| crystal | space group | functional | calculated Eg^dir [eV] |
|---|---|---|---|
| Zn3(PO4)2 (trizinc bis(orthophosphate)) | P21/c | DFT (r2SCAN) | 4.38 |